[r²SCAN with spin–orbit coupling] HfTi2Pd4As4 in Pm (remark: The undoped crystal's own electrons and holes change the coefficient by 10 μV/K or more up to 10²⁰ per cm³ at 300 K, up to 10²¹ at 600 K and up to 10²¹ at 900 K, and the second set's often at heavier doping and lower temperature too. Those values, of which some even have their sign reversed, hang on the overlap, and on giving electrons and holes the same relaxation time. r2SCAN can close a real gap. HSE06 gives these bands no gap): undoped electrical conductivity over relaxation time along the best-conducting direction at 300 K = 20 ×10¹⁸ per Ω m s, undoped electrical conductivity over relaxation time along the best-conducting direction at 600 K = 24 ×10¹⁸ per Ω m s, undoped electrical conductivity over relaxation time along the best-conducting direction at 900 K = 30 ×10¹⁸ per Ω m s, electrical conductivity divided by relaxation time (undoped, second-best conducting axis, 300 K) = 15 ×10¹⁸ per Ω m s, electrical conductivity divided by relaxation time (undoped, second-best conducting axis, 600 K) = 20 ×10¹⁸ per Ω m s, electrical conductivity divided by relaxation time (undoped, second-best conducting axis, 900 K) = 25 ×10¹⁸ per Ω m s
[r²SCAN+rVV10] Cs3NbOS3 in No. 160: E_form = -1.75 eV atom⁻¹